Calculated properties

When Be2SrP2 (I4/mmm, no. 139) is calculated with DFT (PBEsol), the cell volume (10 atoms) is 163.2 Å³.
When InAgCl4 (R-3m, no. 166) is calculated with PBE+D3(BJ), the cell volume (hexagonal axes, Z = 3) is 421.9 Å³.
We ran TM on PtCeSi (I41md, no. 109) and found that its cell volume is 242.7 Å³, its number of atoms in the cell is 12 and its volume per atom is 20.22 Å³.
When Sr8Ca8Y7Ru8O48B (P1, no. 1) is calculated with r2SCAN meta-GGA, the cell volume is 1052 Å³ and the number of atoms in the cell is 80.
We ran r2SCAN meta-GGA on Cu2Mg2Ba (C2/m, no. 12) and found that its cell volume (Z = 2) is 246.7 Å³.
When Al2Co2IrFeTi2 (P-4m2, no. 115) is calculated with MS-B86bl, the cell volume (Z = 1) is 102.7 Å³.
We ran DFT (PBEsol) on NbOF2 (P4/mmm, no. 123) and found that its cell volume (4 atoms) is 63.33 Å³ and its volume per atom is 15.83 Å³.
When Ta2Ge (I4/mmm, no. 139) is calculated with HISS, the cell volume (6 atoms) is 100.8 Å³.
When BiTlCl4 (Cmmm, no. 65) is calculated with PET-OMAD-S (machine-learned potential), the cell volume is 413.0 Å³, the number of formula units Z is 2 and the volume per atom is 34.41 Å³.
When Au5Ge2Sb2 (C2/m) is calculated with r2SCAN meta-GGA, the cell volume (Z = 2) is 406.8 Å³.
When Ba3AsCl3 (Pm-3m, no. 221) is calculated with DFT (PBEsol), the cell volume (Z = 1) is 257.9 Å³.
We ran HSE06 hybrid DFT on Hf3Pd4Si4 (Immm) and found that its cell volume (Z = 2) is 348.6 Å³.
We ran r²SCAN+rVV10 on GeH2 (Pnma, no. 62) and found that its cell volume (12 atoms) is 162.0 Å³ and its volume per atom is 13.50 Å³.
When BiSnAu2 (Pmmn, no. 59) is calculated with SevenNet-l3i5 (machine-learned potential) (remark: doubtful: it relaxed to a cell whose proportions differ from the given one's by over 8%), the cell volume (Z = 2) is 200.4 Å³ and the volume per atom is 25.05 Å³.
When Sn3Mg5Na2 (I4/mmm, no. 139) is calculated with DFT (PBEsol), the cell volume (Z = 2) is 509.5 Å³.
When TcClF3 (I4mm) is calculated with r²SCAN+rVV10, the cell volume (Z = 2) is 175.8 Å³ and the volume per atom is 17.58 Å³.